[MACE-MPA-0 (machine-learned potential)] FePdCu2 (P4mm), -1% uniaxial strain along [100]: lowest zone-center optical phonon frequency (negative if imaginary) = 106.0 cm⁻¹
[DFT (LDA)] cesium gold chloride (Cs2AuCl) (Fm-3m): lowest zone-center optical phonon frequency (negative if imaginary) = 60.69 cm⁻¹
[DFT (LDA)] copper germanide (Cu2Ge) (Fm-3m): lowest zone-center optical phonon frequency (negative if imaginary) = 155.8 cm⁻¹
[MACE-MPA-0 (machine-learned potential)] LaYMn2Co2P4 (C222): lowest zone-center optical phonon frequency (negative if imaginary) = 91.61 cm⁻¹
[DFT-PBEsol] Nb-Mo-Co compound Nb2MoCo (P4/mmm), +3.6% [001] uniaxial strain, lateral dimensions fixed: lowest zone-center optical phonon frequency (negative if imaginary) = 108.4 cm⁻¹
[HSE06+D3] Bi2OS2 (P4/nmm), biaxial ε∥ = -3%, (110) plane: lowest zone-center optical phonon frequency (negative if imaginary) = 26.71 cm⁻¹
[PET-MAD-S 1.6+D3(BJ) (machine-learned potential)] Y2SSe2 (Immm): lowest zone-center optical phonon frequency (negative if imaginary) = 93.57 cm⁻¹, directionally averaged lattice thermal conductivity κL at 300 K = 7.812 W/m-K, lattice thermal conductivity (κxx + κyy + κzz)/3 at 300 K with one isotope per element = 7.948 W/m-K
[DFT-HSE06] V-Mn-Ga compound VMnGa2 (F-43m) (remark: doubtful: a missing or small moment may come from starting with too little spin, or none): lowest zone-center optical phonon frequency (negative if imaginary) = 78.34 cm⁻¹
[PET-MAD-S 1.6 (machine-learned potential)] HfZrGe2O8 (I-4): lowest zone-center optical phonon frequency (negative if imaginary) = 150.7 cm⁻¹, directionally averaged lattice thermal conductivity κL at 300 K = 10.29 W/m-K, κL perpendicular to c at 300 K = 11.94 W/m-K, phonon thermal conductivity along the c-axis at 300 K = 7.007 W/m-K, lattice thermal conductivity (κxx + κyy + κzz)/3 at 300 K with one isotope per element = 10.42 W/m-K
[DFT-PBEsol] Hf-Pd-Zn compound HfPd3Zn2 (P4/mmm): lowest zone-center optical phonon frequency (negative if imaginary) = 73.02 cm⁻¹
[DFT-r2SCAN] rubidium potassium thallium iodide (Rb2KTlI4) (P2/m), uniaxial strain ε = +1.2% along [100]: lowest zone-center optical phonon frequency (negative if imaginary) = 23.53 cm⁻¹, one-third of the trace of the high-frequency dielectric tensor = 3.120, long-wavelength refractive index n∞ averaged over polarisation directions = 1.766
[DFT-HSE06] Ni-Ru compound NiRu3 (C2/m): lowest zone-center optical phonon frequency (negative if imaginary) = 101.0 cm⁻¹
[SevenNet-0 (machine-learned potential)] Zr-Ru-Fe-Pb compound ZrRuFePb (F-43m), lattice fixed to that of ZrRuFeSn: lowest zone-center optical phonon frequency (negative if imaginary) = 88.44 cm⁻¹
[DFT-PBEsol] sodium tantalum niobium oxide (Na2TaNb5O16) (P1) (remark: doubtful: the cell isn't fully relaxed): lowest zone-center optical phonon frequency (negative if imaginary) = 68.68 cm⁻¹, one-third of the trace of the high-frequency dielectric tensor = 5.418, long-wavelength refractive index n∞ averaged over polarisation directions = 2.328
[DFT (LDA)] P2Te5 (C2/m): lowest zone-center optical phonon frequency (negative if imaginary) = 53.97 cm⁻¹
[DFT-r2SCAN] AcCuOTe (P4/nmm), +2% biaxial strain in (001), no Poisson relaxation: lowest zone-center optical phonon frequency (negative if imaginary) = -29.46 cm⁻¹, one-third of the trace of the high-frequency dielectric tensor = 7.342, long-wavelength refractive index n∞ averaged over polarisation directions = 2.710